crystal  symmetry  method  remark  result
Al2Co  No. 63  HSE  -  conventional cell volume 150.9 Å³; number of atoms in the cell 12
Ni6FeMn  No. 123  MEAM (force field)  -  conventional cell volume (16 atoms) 180.2 Å³
ScCuNa2F6  No. 225  PET-MAD-S 1.6 (machine-learned potential)  -  unit cell volume (40 atoms) 562.5 Å³
Zn2Pt3Mg3  No. 71  r²SCAN  -  unit cell volume (16 atoms) 242.9 Å³
NiCoGeSi  No. 11  GGA-PBEsol  -  volume of the conventional unit cell 98.41 Å³; number of formula units Z 2
ZnMgSe2  No. 156  DFT-LDA  -  volume of the conventional unit cell 96.65 Å³; number of formula units Z 1
CrHf2N3  No. 164  SevenNet-l3i5 (machine-learned potential)  -  unit cell volume (12 atoms) 127.8 Å³; volume per atom 10.65 Å³
Cd5SeTe4  No. 8  GGA-PBE  doubtful: it relaxed to a cell whose proportions differ from the given one's by over 8%  cell volume V 691.2 Å³; number of formula units Z 2
AlTaOs2  No. 225  r²SCAN  -  unit-cell volume (Z = 4) 237.0 Å³; volume per atom 14.81 Å³
Sn3GeSe8  P-3m1  PBE+D3(BJ)  -  unit cell volume (12 atoms) 295.6 Å³; volume per atom 24.63 Å³
PdPtLa2P2  No. 187  BLYP  -  volume of the unit cell (Z = 1) 136.9 Å³
LiNaSe  No. 216  PBE+D3  -  unit-cell volume 262.5 Å³; number of atoms in the cell 12; volume per atom 21.87 Å³